NaSb$_{2}$ [C2/m, monoclinic]
functional: r2SCAN+rVV10
m*$_{DOS}$ (electrons): 0.30 m_0
conduction band effective density of states N$_{c}$ at 300 K: 4.1e+18 per cm³
energy difference between the first and second conduction bands: 0.94 eV
hole effective mass: 0.24 m_0
m$_{h}$* (DOS): 0.33 m_0
effective valence band density of states (300 K): 4.8e+18 per cm³

AlP$_{3}$O$_{9}$ [Cc, monoclinic]
functional: r²SCAN
m*$_{DOS}$ (electrons): 0.53 m_0
conduction band effective density of states N$_{c}$ at 300 K: 9.6e+18 per cm³
energy difference between the first and second conduction bands: 1.98 eV
hole effective mass: 4.5 m_0
m$_{h}$* (DOS): 7.3 m_0
effective valence band density of states (300 K): 5e+20 per cm³

K$_{3}$GdNb$_{2}$O$_{8}$ [P$\bar{3}$m1, trigonal]
functional: r²SCAN
m*$_{DOS}$ (electrons): 1.1 m_0
conduction band effective density of states N$_{c}$ at 300 K: 3e+19 per cm³
energy separation to the next conduction band of the same spin: 0.00 eV
energy separation to the opposite-spin conduction band minimum: 0.22 eV
hole effective mass: 5.2 m_0
m$_{h}$* (DOS): 13 m_0

FeCmTeO6 [P-31c]
functional: r2SCAN+U
m*$_{DOS}$ (electrons): 2.1 m_0
conduction band effective density of states N$_{c}$ at 300 K: 7.9e+19 per cm³
energy separation to the next conduction band of the same spin: 0.00 eV
energy separation to the opposite-spin conduction band minimum: 1.00 eV
hole effective mass: 3.0 m_0
m$_{h}$* (DOS): 4.2 m_0

LaNiPuO$_{6}$ [P$\bar{3}$1c, trigonal]
functional: r2SCAN+U
m*$_{DOS}$ (electrons): 20 m_0
conduction band effective density of states N$_{c}$ at 300 K: 2.2e+21 per cm³
energy separation to the next conduction band of the same spin: 0.02 eV
hole effective mass: 8.2 m_0
m$_{h}$* (DOS): 13 m_0
effective valence band density of states (300 K): 1.2e+21 per cm³

C$_{14}$H$_{10}$N$_{2}$O$_{6}$V [P$\bar{1}$, triclinic]
functional: r2SCAN+rVV10
m*$_{DOS}$ (electrons): 6.5 m_0
conduction band effective density of states N$_{c}$ at 300 K: 4.2e+20 per cm³
energy separation to the next conduction band of the same spin: 0.00 eV
energy separation to the opposite-spin conduction band minimum: 0.14 eV
hole effective mass: 45 m_0
m$_{h}$* (DOS): 8.7 m_0

C$_{8}$H$_{12}$N$_{2}$S$_{2}$Zn$_{2}$ [Cmc2$_{1}$, orthorhombic]
functional: r2SCAN+rVV10
m*$_{DOS}$ (electrons): 8.3 m_0
conduction band effective density of states N$_{c}$ at 300 K: 6e+20 per cm³
energy difference between the first and second conduction bands: 0.00 eV
hole effective mass: 2.0 m_0
m$_{h}$* (DOS): 3.6 m_0
effective valence band density of states (300 K): 1.7e+20 per cm³

La$_{2}$Ti$_{3}$O$_{9}$ [P6$_{3}$/m, hexagonal]
functional: r²SCAN
m*$_{DOS}$ (electrons): 17 m_0
conduction band effective density of states N$_{c}$ at 300 K: 1.8e+21 per cm³
energy difference between the first and second conduction bands: 0.00 eV
hole effective mass: 3.9 m_0
m$_{h}$* (DOS): 5.7 m_0
effective valence band density of states (300 K): 3.5e+20 per cm³

Cs3RbW2S8 [P-3m1]
functional: r2SCAN+rVV10
m*$_{DOS}$ (electrons): 3.3 m_0
conduction band effective density of states N$_{c}$ at 300 K: 1.5e+20 per cm³
energy difference between the first and second conduction bands: 0.14 eV
hole effective mass: 3.4 m_0
m$_{h}$* (DOS): 12 m_0
effective valence band density of states (300 K): 1.1e+21 per cm³

vacancy-ordered double perovskite Rb$_{2}$TeBr$_{6}$ [Fm$\bar{3}$m, cubic]
functional: r2SCAN+rVV10
m*$_{DOS}$ (electrons): 0.99 m_0
conduction band effective density of states N$_{c}$ at 300 K: 2.5e+19 per cm³
energy difference between the first and second conduction bands: 1.18 eV
hole effective mass: 1.6 m_0
m$_{h}$* (DOS): 7.2 m_0
effective valence band density of states (300 K): 4.9e+20 per cm³

C3BiH9 [P-1]
functional: r2SCAN+rVV10
m*$_{DOS}$ (electrons): 0.94 m_0
conduction band effective density of states N$_{c}$ at 300 K: 2.3e+19 per cm³
energy difference between the first and second conduction bands: 0.12 eV
hole effective mass: 2.4 m_0
m$_{h}$* (DOS): 3.7 m_0
effective valence band density of states (300 K): 1.8e+20 per cm³

TlZrS$_{2}$Cl [P2$_{1}$/m, monoclinic]
functional: r2SCAN+rVV10
m*$_{DOS}$ (electrons): 2.5 m_0
conduction band effective density of states N$_{c}$ at 300 K: 1e+20 per cm³
energy difference between the first and second conduction bands: 0.24 eV
hole effective mass: 0.89 m_0
m$_{h}$* (DOS): 2.2 m_0
effective valence band density of states (300 K): 8.2e+19 per cm³

Sr3ScAs3 [Pnma]
functional: r2SCAN+rVV10
m*$_{DOS}$ (electrons): 2.1 m_0
conduction band effective density of states N$_{c}$ at 300 K: 7.6e+19 per cm³
energy difference between the first and second conduction bands: 0.00 eV
hole effective mass: 2.5 m_0
m$_{h}$* (DOS): 5.2 m_0
effective valence band density of states (300 K): 2.9e+20 per cm³

Pr2GeI2 [P-3m1]
functional: r2SCAN+rVV10
m*$_{DOS}$ (electrons): 1.0 m_0
conduction band effective density of states N$_{c}$ at 300 K: 2.6e+19 per cm³
energy difference between the first and second conduction bands: 2.43 eV
hole effective mass: 1.1 m_0
m$_{h}$* (DOS): 2.1 m_0
effective valence band density of states (300 K): 7.5e+19 per cm³

MgAl4O7 [C2/c]
functional: r²SCAN
m*$_{DOS}$ (electrons): 0.41 m_0
conduction band effective density of states N$_{c}$ at 300 K: 6.6e+18 per cm³
energy difference between the first and second conduction bands: 3.20 eV
hole effective mass: 4.5 m_0
m$_{h}$* (DOS): 4.0 m_0
effective valence band density of states (300 K): 2e+20 per cm³

BaGeSe$_{3}$ [P2$_{1}$/c, monoclinic]
functional: r2SCAN+rVV10
m*$_{DOS}$ (electrons): 2.9 m_0
conduction band effective density of states N$_{c}$ at 300 K: 1.2e+20 per cm³
energy difference between the first and second conduction bands: 0.06 eV
hole effective mass: 1.1 m_0
m$_{h}$* (DOS): 2.6 m_0
effective valence band density of states (300 K): 1e+20 per cm³

Na$_{3}$ScBr$_{6}$ [P$\bar{3}$1c, trigonal]
functional: r2SCAN+rVV10
m*$_{DOS}$ (electrons): 19 m_0
conduction band effective density of states N$_{c}$ at 300 K: 2.1e+21 per cm³
energy difference between the first and second conduction bands: 0.00 eV
hole effective mass: 5.2 m_0
m$_{h}$* (DOS): 5.7 m_0
effective valence band density of states (300 K): 3.4e+20 per cm³

MgRuF6 [R-3]
functional: r²SCAN
m*$_{DOS}$ (electrons): 27 m_0
conduction band effective density of states N$_{c}$ at 300 K: 3.4e+21 per cm³
energy separation to the next conduction band of the same spin: 0.00 eV
hole effective mass: 46 m_0
m$_{h}$* (DOS): 25 m_0
effective valence band density of states (300 K): 3.1e+21 per cm³

TlBa$_{2}$BiS$_{5}$ [Cmc2$_{1}$, orthorhombic]
functional: r2SCAN+rVV10
m*$_{DOS}$ (electrons): 0.24 m_0
conduction band effective density of states N$_{c}$ at 300 K: 3e+18 per cm³
energy difference between the first and second conduction bands: 1.09 eV
hole effective mass: 1.0 m_0
m$_{h}$* (DOS): 1.7 m_0
effective valence band density of states (300 K): 5.6e+19 per cm³

LiSrInO3 [P21/m]
functional: r²SCAN
m*$_{DOS}$ (electrons): 0.37 m_0
conduction band effective density of states N$_{c}$ at 300 K: 5.7e+18 per cm³
energy difference between the first and second conduction bands: 1.92 eV
hole effective mass: 6.7 m_0
m$_{h}$* (DOS): 15 m_0
effective valence band density of states (300 K): 1.5e+21 per cm³

SrAcVO$_{4}$ [I4mm, tetragonal]
functional: r2SCAN+U
m*$_{DOS}$ (electrons): 2.3 m_0
conduction band effective density of states N$_{c}$ at 300 K: 8.9e+19 per cm³
energy separation to the next conduction band of the same spin: 1.06 eV
hole effective mass: 11 m_0
m$_{h}$* (DOS): 11 m_0
effective valence band density of states (300 K): 9.7e+20 per cm³

K$_{2}$TlGaCl$_{4}$ [P2/m, monoclinic]
functional: r2SCAN+rVV10
m*$_{DOS}$ (electrons): 0.54 m_0
conduction band effective density of states N$_{c}$ at 300 K: 1e+19 per cm³
energy difference between the first and second conduction bands: 0.49 eV
hole effective mass: 6.5 m_0
m$_{h}$* (DOS): 13 m_0
effective valence band density of states (300 K): 1.2e+21 per cm³

Tl$_{4}$SnTe$_{3}$ [I4/mcm, tetragonal]
functional: r2SCAN+rVV10
m*$_{DOS}$ (electrons): 0.12 m_0
conduction band effective density of states N$_{c}$ at 300 K: 1e+18 per cm³
energy difference between the first and second conduction bands: 0.46 eV
hole effective mass: 0.24 m_0
m$_{h}$* (DOS): 0.23 m_0
effective valence band density of states (300 K): 2.8e+18 per cm³

FeScF6 [R-3]
functional: r2SCAN+U
m*$_{DOS}$ (electrons): 45 m_0
conduction band effective density of states N$_{c}$ at 300 K: 7.5e+21 per cm³
energy separation to the next conduction band of the same spin: 0.00 eV
hole effective mass: 21 m_0
m$_{h}$* (DOS): 21 m_0
effective valence band density of states (300 K): 2.4e+21 per cm³

Ho2Ti2O5S2 [I4/mmm]
functional: r²SCAN
m*$_{DOS}$ (electrons): 2.1 m_0
conduction band effective density of states N$_{c}$ at 300 K: 7.7e+19 per cm³
energy difference between the first and second conduction bands: 0.02 eV
hole effective mass: 0.78 m_0
m$_{h}$* (DOS): 2.5 m_0
effective valence band density of states (300 K): 9.7e+19 per cm³

CaFeB$_{14}$ [Imma, orthorhombic]
functional: r²SCAN
m*$_{DOS}$ (electrons): 0.85 m_0
conduction band effective density of states N$_{c}$ at 300 K: 2e+19 per cm³
energy separation to the next conduction band of the same spin: 0.00 eV
hole effective mass: 6.1 m_0
m$_{h}$* (DOS): 8.4 m_0
effective valence band density of states (300 K): 6.1e+20 per cm³

Y$_{2}$Ti$_{2}$O$_{7}$ [Cmc2$_{1}$, orthorhombic]
functional: r²SCAN
m*$_{DOS}$ (electrons): 7.7 m_0
conduction band effective density of states N$_{c}$ at 300 K: 5.4e+20 per cm³
energy difference between the first and second conduction bands: 0.00 eV
hole effective mass: 5.9 m_0
m$_{h}$* (DOS): 11 m_0
effective valence band density of states (300 K): 9.5e+20 per cm³

LiBa$_{3}$SbO$_{6}$ [R$\bar{3}$c, rhombohedral]
functional: r²SCAN
m*$_{DOS}$ (electrons): 0.48 m_0
conduction band effective density of states N$_{c}$ at 300 K: 8.3e+18 per cm³
energy difference between the first and second conduction bands: 0.57 eV
hole effective mass: 2.9 m_0
m$_{h}$* (DOS): 6.0 m_0
effective valence band density of states (300 K): 3.7e+20 per cm³

TlAcS2 [R-3m]
functional: r2SCAN+rVV10
m*$_{DOS}$ (electrons): 3.6 m_0
conduction band effective density of states N$_{c}$ at 300 K: 1.7e+20 per cm³
energy difference between the first and second conduction bands: 0.28 eV
hole effective mass: 0.44 m_0
m$_{h}$* (DOS): 0.44 m_0
effective valence band density of states (300 K): 7.2e+18 per cm³

C$_{8}$H$_{10}$K$_{4}$O$_{13}$ [C2, monoclinic]
functional: r2SCAN+rVV10
m*$_{DOS}$ (electrons): 7.6 m_0
conduction band effective density of states N$_{c}$ at 300 K: 5.3e+20 per cm³
energy difference between the first and second conduction bands: 0.02 eV
hole effective mass: 8.7 m_0
m$_{h}$* (DOS): 7.3 m_0
effective valence band density of states (300 K): 4.9e+20 per cm³

BaCoF$_{5}$ [C2/m, monoclinic]
functional: r2SCAN+U
m*$_{DOS}$ (electrons): 32 m_0
conduction band effective density of states N$_{c}$ at 300 K: 4.6e+21 per cm³
energy separation to the next conduction band of the same spin: 0.15 eV
hole effective mass: 13 m_0
m$_{h}$* (DOS): 19 m_0
effective valence band density of states (300 K): 2.1e+21 per cm³

AgTa$_{2}$O$_{6}$ [C2/m, monoclinic]
functional: r²SCAN
m*$_{DOS}$ (electrons): 3.5 m_0
conduction band effective density of states N$_{c}$ at 300 K: 1.6e+20 per cm³
energy separation to the next conduction band of the same spin: 3.33 eV
hole effective mass: 1.2 m_0
m$_{h}$* (DOS): 4.2 m_0
effective valence band density of states (300 K): 2.2e+20 per cm³